Formula; Space group; Theory; Total spin moment [μB per formula unit]
triclinic HfFeF6; P-1, no. 2; r²SCAN; 0.00